Simulation summary

formula  space group  system  functional  remark  result
Sr3Ag2Ge3  Cmcm  -  r2SCAN meta-GGA  -  nearest neighbours (Ge–Ge) 2.42 Å; nearest neighbours (Ag–Ge) 2.67 Å; nearest neighbours (Sr–Ge) 3.28 Å; nearest neighbours (Sr–Ag) 3.29 Å
Mg2Cd2TeSe3  C2  point defect Ni_Mg, at the defect's most favorable μ limit  r2SCAN+rVV10 with HSE06 band edges  -  formation energy with Fermi level in mid gap 0.64 eV
KRhS2  R-3m  in the unit cell of AgRhS2  HSE06 hybrid DFT  -  calculated smallest direct gap 1.472 eV
neptunite (KNa2LiFe2Ti2Si8O24)  -  -  r2SCAN+U  -  electron density of states mass 22 m_e; effective density of conduction states at 300 K 2.6e+21 per cm³; distance to the next conduction band of its spin 0.00 eV; distance to the conduction bottom of the other spin 0.02 eV; hole density of states mass 17 m_e; effective density of valence states at 300 K 1.8e+21 per cm³
Cu2AuSn2  P3m1  -  HSE06 hybrid DFT  -  calculated band gap 0.00 eV
Y7Sc24NbO48  R-3  -  r2SCAN meta-GGA  -  density 4.24 g/cm³; energy above competing phases 45 meV/atom; cohesive energy 7.13 eV/atom
C2/c CaAl4O7(100)/P42/mnm TiO2(101) heterostructure  -  -  r2SCAN+rVV10 with HSE06 band edges  -  valence offset (film less substrate) -0.51 eV; conduction offset (film less substrate) 1.99 eV
amorphous La79Si21 oxynitride with 41% N  -  -  r2SCAN+rVV10  a learned potential made the glass  density 5.829 g/cm³; Young's modulus 82.864 GPa; mean coordination of the cations 5.783; mean bond length 2.400 Å; formation energy -2.673 eV/atom
Ca2CdAs2  Cmc21  -  r2SCAN+rVV10  -  electron mass (along b) 0.18 m_e; electron mass (along c) 0.18 m_e; electron mass (along a) 0.22 m_e
Ti2Fe4Al3  P-3m1  -  r2SCAN + spin-orbit coupling  -  orbital moments (spins along c, Ti) -0.006 μB; orbital moments (spins along a, Ti) 0.000 μB
AgPdAuF6  P42nm  -  r2SCAN + spin-orbit coupling  The undoped crystal's own electrons and holes change the coefficient by 10 μV/K or more up to 10¹⁸ per cm³ at 300 K, up to 10²⁰ at 600 K and up to 10²¹ at 900 K, and the second set's often at heavier doping and lower temperature too. Those values, of which some even have their sign reversed, hang on the gap, and on giving electrons and holes the same relaxation time. r2SCAN usually makes a gap too narrow. HSE06 gives these bands a gap of 1.04 eV; The holes are so heavy that they may hop rather than move in bands, which the calculation assumes  undoped Seebeck coefficient with scattering by density of states (300 K) -768 μV/K; undoped Seebeck coefficient with scattering by density of states (600 K) -426 μV/K; undoped Seebeck coefficient with scattering by density of states (900 K) -302 μV/K
La3NiPt3  Imm2  -  r2SCAN meta-GGA  -  absorption of a small sphere in water (400 to 700 nm) 15 μm²/μm³; absorption of a small sphere in water (700 to 1350 nm) 6.6 μm²/μm³
C14H15Cl2HgN3  P-1  -  r2SCAN+rVV10  -  mean Bader charge (N) -1.29 e; mean Bader charge (H) 0.07 e; mean Bader charge (Hg) 0.91 e; mean Bader charge (C) 0.23 e; mean Bader charge (Cl) -0.59 e
Fr3(B12H12)I  R-3m  -  r2SCAN meta-GGA  -  energy above hull 0.0 meV/atom; density 3.73 g/cm³; formation energy with spin-orbit coupling -0.508 eV/atom
ZrAs8O18  C2/c  -  r2SCAN meta-GGA  -  formation energy -1.55 eV per atom
Ba3Ge6O9N4  P3  -  r2SCAN meta-GGA  -  highest polar longitudinal frequency 892 cm-1
Fm-3m Al(111)/Fm-3m BaSe(100) interface  -  -  r2SCAN+rVV10 with HSE06 band edges  this method failed a lab check: a barrier's change between two metals on one substrate  electron barrier 0.426 eV; hole barrier 2.24 eV
Sr2BiGaO6  P21/c  -  r2SCAN meta-GGA  -  nearest neighbours (Ga–O) 1.99 Å; nearest neighbours (Bi–O) 2.10 Å; nearest neighbours (Sr–O) 2.52 Å
SrCa2PdO5  Immm  -  r2SCAN shifted to the HSE06 gap  -  calculated onset above band gap 0.31 eV; onset of direct absorption at 10 per μm 2.62 eV; direct absorption at 589 nm 2.5 per μm; efficiency of an ideal solar cell 0.5 μm thick by direct absorption 21.1 %
Cs3Ca2I7  I4/mmm  -  r2SCAN+rVV10  -  electron density of states mass 1.1 m_e; effective density of conduction states at 300 K 2.7e+19 per cm³; distance to the next conduction band 0.06 eV; hole mass 3.4 m_e; hole density of states mass 5.1 m_e; effective density of valence states at 300 K 2.9e+20 per cm³
Ca2Pd2Zn15  R-3m  -  r2SCAN meta-GGA  -  interband ε2 (3 eV) 10; interband ε2 (5 eV) 5.3
Y4Si3  I-43d  -  HSE06 hybrid DFT  -  volume 24.2 Å³ per atom
Pd3Si  Pnma  -  r2SCAN meta-GGA  -  states at the Fermi level 0.20 per eV per atom
PbZrO3 (lead zirconium oxide)  R-3  -  r2SCAN+rVV10  -  elastic constant (C15) 6.3 GPa